Mo1 Rh1 (P-6m2, no. 187) by PET-OMat-S (machine-learned potential) -> volume of the unit cell (2 atoms) 29.59 Å³
Cs1 Lu1 O2 (R-3m, no. 166) by r2SCAN -> unit cell volume (hexagonal axes) 212.2 Å³, number of formula units Z 3
Al1 Cl4 Mo1 O1 (C2/m, no. 12) by r2SCAN+rVV10 -> unit cell volume 302.4 Å³, number of atoms in the cell 14
Ag1 Mg1 Sc1 Se3 (Cm, no. 8) by PBEsol -> unit cell volume 318.4 Å³, number of atoms in the cell 12, volume per atom 26.53 Å³
Cr1 Ni1 Se4 (P2/m, no. 10) by r2SCAN+rVV10 -> cell volume (6 atoms) 116.0 Å³, volume per atom 19.33 Å³
S3 Se1 Sr4 (Pm-3m, no. 221) by r2SCAN+rVV10 -> unit-cell volume 224.3 Å³, number of formula units Z 1
Ru2 Ta1 (Fd-3m, no. 227) by PBEsol -> unit-cell volume (24 atoms) 362.4 Å³, volume per atom 15.10 Å³
B16 Cu16 Ge1 S16 Se15 (P1, no. 1) by r2SCANh -> cell volume (Z = 1) 986.2 Å³, volume per atom 15.41 Å³